Simulation summary

Crystal & Symmetry & Method & Remark & Result \\
\hline
intermetallic Ag$_{7}$In & Pmmm, #47 & vdW-DF3-opt2 & - & unit cell volume (Z = 1) 142.7 Å³; volume per atom 17.83 Å³ \\
half-Heusler LiMgP & F-43m, #216 & PET-OMat-S (machine-learned potential) & - & unit cell volume (12 atoms) 216.6 Å³ \\
TiMo7 & Im-3m & r²SCAN & - & unit cell volume 249.6 Å³; number of formula units Z 2 \\
MoIr3 & Pm-3m & GGA-PBEsol & - & unit cell volume 57.05 Å³; number of formula units Z 1 \\
intermetallic ZrNiIr & Imma, #74 & mBEEF & - & unit cell volume 178.3 Å³; number of formula units Z 4; volume per atom 14.86 Å³ \\
H$_{6}$LaO$_{6}$Y & P-6, #174 & MACE-MPA-0 (machine-learned potential) & - & unit cell volume 135.2 Å³; number of atoms in the cell 14; volume per atom 9.658 Å³ \\
intermetallic TiTa$_{2}$Mo & P4/mmm, #123 & PET-MAD-S 1.6 (machine-learned potential) & - & unit cell volume 69.36 Å³; number of atoms in the cell 4 \\
Ge4S3Te & Amm2 & LDA & doubtful: it relaxed to a cell whose proportions differ from the given one's by over 8% & unit cell volume 327.5 Å³; number of atoms in the cell 16 \\
nickel platinum boride (Ni$_{2}$PtB$_{3}$) & C2/m, #12 & OFR2 & - & unit cell volume 231.7 Å³; number of atoms in the cell 24; volume per atom 9.655 Å³ \\
LuYIr6B3C & P-6m2 & GGA-PBE & - & unit cell volume (12 atoms) 160.6 Å³; volume per atom 13.38 Å³ \\
intermetallic HfMnRhNi & F-43m, #216 & OFR2 & - & unit cell volume (Z = 4) 234.0 Å³ \\
hafnium cobalt germanide (HfCo$_{4}$Ge$_{6}$) & I-42m, #121 & r²SCAN & - & unit cell volume 321.8 Å³; number of formula units Z 2 \\
L21 Fe$_{2}$GaMn & Fm-3m, #225 & SevenNet-l3i5 (machine-learned potential) & not the ground state & unit cell volume (16 atoms) 186.9 Å³ \\
magnesium cadmium selenide (MgCd$_{3}$Se$_{4}$) & I-42m, #121 & r²SCAN & - & unit cell volume (16 atoms) 450.6 Å³ \\
GaAlSeS & P3m1 & r2SCAN+D3(BJ) & - & unit cell volume (4 atoms) 92.37 Å³ \\
titanium platinum nickel silicide (TiPtNi$_{2}$Si$_{4}$) & Pm, #6 & PET-OMat-S (machine-learned potential) & doubtful: it relaxed to a cell whose proportions differ from the given one's by over 8% & unit cell volume (8 atoms) 110.8 Å³ \\
intermetallic Au$_{2}$PdAg & Fm-3m, #225 & AM05 & - & unit cell volume 261.1 Å³; number of formula units Z 4 \\
intermetallic HfTi$_{5}$Mo$_{2}$Ga$_{4}$ & C2/m, #12 & GGA-PBEsol & - & unit cell volume 376.8 Å³; number of atoms in the cell 24; volume per atom 15.70 Å³ \\
sodium silver bromide (NaAgBr$_{4}$) & P-1, #2 & r2SCAN+rVV10 & - & unit cell volume 172.4 Å³; number of atoms in the cell 6 \\
intermetallic WAl & Pmma, #51 & PET-OMAD-S (machine-learned potential) & - & unit cell volume 60.57 Å³; number of atoms in the cell 4; volume per atom 15.14 Å³ \\
calcium aluminum germanide (CaAl$_{2}$Ge$_{2}$) & P-3m1, #164 & r2SCAN+rVV10 & - & unit cell volume (5 atoms) 106.6 Å³; volume per atom 21.33 Å³ \\
Ag$_{6}$GeP$_{12}$Sn$_{9}$ & I-4, #82 & r2SCANh & - & unit cell volume 1277 Å³; number of formula units Z 2 \\
CdI2-type TiCl2 & P-3m1 & r2SCAN+rVV10 & - & unit cell volume (3 atoms) 65.10 Å³; volume per atom 21.70 Å³ \\
cesium sodium aluminum hydride (Cs$_{2}$NaAlH$_{6}$) & R-3m, #166 & r²SCAN & - & unit cell volume (hexagonal axes) 975.6 Å³; number of formula units Z 6 \\